Calculated properties

When PtEuSi (#198) is calculated with DFT (PBE), the largest site-resolved magnetic moment is 6.74 μB, the magnetic polarization J is 1.21 T, the Fermi-level spin polarization magnitude is 75 % and the E(lowest non-FM order) − E(FM) is 4 meV per magnetic atom.

We ran DFT (r2SCAN) on Gd2CBr (#166) and found that its largest site-resolved magnetic moment is 7.04 μB, its magnetic polarization J is 1.98 T, its Fermi-level spin polarization magnitude is 25 % and its E(lowest non-FM order) − E(FM) is 5 meV per magnetic atom.

We ran DFT (r2SCAN) on Sn4Mn6MgAs2 (#191) and found that its largest site-resolved magnetic moment is 3.85 μB, its magnetic polarization J is 0.00 T, its Fermi-level spin polarization magnitude is 0.0 % and its E(lowest non-FM order) − E(FM) is -63 meV per magnetic atom.

When Pb3NiGd5 (#193) is calculated with DFT (r2SCAN), the largest site-resolved magnetic moment is 7.38 μB, the magnetic polarization J is 0.00 T, the Fermi-level spin polarization magnitude is 0.0 % and the E(lowest non-FM order) − E(FM) is -9 meV per magnetic atom.

We ran r2SCAN+U on CrRb3F7 (#127) (remark: the magnetic order is undecided) and found that its largest site-resolved magnetic moment is 1.62 μB, its magnetic polarization J is 0.00 T and its E(lowest non-FM order) − E(FM) is 0.0 meV per magnetic atom.

When KFeTi2Se4 (R-3m) is calculated with DFT (r2SCAN), the largest site-resolved magnetic moment is 3.14 μB, the magnetic polarization J is 0.07 T and the Fermi-level spin polarization magnitude is 100 %.

We ran r2SCAN+U on RuTiMn2O6 (#146) and found that its largest site-resolved magnetic moment is 4.13 μB, its magnetic polarization J is 0.87 T, its Fermi-level spin polarization magnitude is 100 % and its E(lowest non-FM order) − E(FM) is 15 meV per magnetic atom.

When Fe6ZnO7 (#148) is calculated with r2SCAN+U, the largest site-resolved magnetic moment is 3.41 μB, the magnetic polarization J is 0.00 T and the E(lowest non-FM order) − E(FM) is -37 meV per magnetic atom.